SmCrO3 in Pnma by r2SCAN meta-GGA → unit cell volume 226.0 Å³, number of formula units Z 4
FeCoB in Ima2 by r2SCAN meta-GGA → cell volume V (12 atoms) 106.2 Å³
Mg2Hg2Se3S in Fmm2 by PBEsol+D3(BJ) → volume of the conventional unit cell (32 atoms) 842.7 Å³, volume per atom 26.33 Å³
BeCdNCl in P3m1 by WC → unit cell volume 68.09 Å³, number of atoms in the cell 4
Fe2Pd5 in C2/c by DFT (PBEsol) → unit cell volume 390.0 Å³, number of atoms in the cell 28
B2 RhZn by PET-OMAD-S (machine-learned potential) → conventional cell volume 26.22 Å³, number of formula units Z 1
MgCdHgTe3 in P3m1 by DFT-LDA → unit cell volume 199.5 Å³, number of formula units Z 1
NaGaSe2 in I-42d by DFT (PBEsol) → unit-cell volume (16 atoms) 417.1 Å³
CsAuBr4 in P21/c by r2SCAN+rVV10 → unit cell volume 421.2 Å³, number of atoms in the cell 12, volume per atom 35.10 Å³
Ru3Ir in P63/mmc by r2SCAN meta-GGA → unit-cell volume (Z = 2) 109.2 Å³
double perovskite Cs2AgInBr6 in Fm-3m by r2SCAN+rVV10 → volume of the unit cell 1316 Å³, number of atoms in the cell 40
TaNb4CN4 in Amm2 by PET-OMat-S (machine-learned potential) → unit-cell volume (Z = 2) 224.0 Å³
hexagonal diamond Sn by DFT (PBEsol) → unit cell volume 139.4 Å³, number of atoms in the cell 4
Hg2STe in R3m by Stillinger-Weber (force field) → cell volume (hexagonal axes) 348.1 Å³, number of formula units Z 3
Co2Ni2GaSb in P-6m2 by MACE-MPA-0 (machine-learned potential) → unit cell volume 76.89 Å³, number of atoms in the cell 6
CaLi2In in Fm-3m by DFT (PBEsol) → conventional cell volume (16 atoms) 342.3 Å³